{"formula": "defect chalcopyrite CdGa2Te4", "xc": "rev-vdW-DF2", "density [g/cm³]": 5.58, "energy above competing phases [meV/atom]": -17, "measured": "density 5.77 g/cm³ (defect chalcopyrite)"}
{"formula": "RbB2F7", "sg": "P1", "xc": "r²SCAN+rVV10", "density [g/cm³]": 3.00, "energy above competing phases [meV/atom]": 0, "cohesive energy [eV/atom]": 5.14}
{"formula": "beta-LiPb", "sg": "Pm-3m", "xc": "PBE", "remark": "without LO-TO splitting", "highest zone-center phonon frequency [cm⁻¹]": 241}
{"formula": "cubic CeMgRh2", "sg": "Fm-3m, cubic", "xc": "a learned potential, quasi-harmonic to first order, on a structure that the potential relaxed and DFT didn't", "thermal expansion along c at 300 K by a learned potential [10⁻⁶/K]": 11.9}
{"formula": "rhombohedral LiFe2NbO6", "sg": "R-3, rhombohedral", "xc": "r²SCAN+U", "volume [Å³ per atom]": 11.4}
{"formula": "cubic Zr3Ni3Sb4", "sg": "I-43d, cubic", "xc": "r2SCAN", "net magnetic moment [μB per atom]": 0.00}
{"formula": "Na2CuSiO4", "sg": "Pc", "xc": "r2SCAN", "formation energy [eV per atom]": -2.02}
{"formula": "orthorhombic KBaRu4Ge4", "sg": "F222, orthorhombic", "xc": "r2SCAN", "net magnetic moment [μB per atom]": 0.00}
{"formula": "trigonal ScYGaN3", "sg": "P3m1, trigonal", "xc": "PBE", "remark": "without LO-TO splitting", "highest zone-center phonon frequency [cm⁻¹]": 605}
{"formula": "orthorhombic NaY(CO3)2", "sg": "Pmc2_1, orthorhombic", "xc": "r2SCAN", "formation energy [eV per atom]": -2.27}
{"formula": "trigonal Zr2SnSe6", "sg": "P-31m, trigonal", "xc": "optB88-vdW", "formation energy [eV per atom]": -0.99}
{"formula": "rhombohedral ZnInAlO4", "sg": "R3m, rhombohedral", "xc": "r2SCAN", "theoretical smallest direct gap [eV]": 2.416}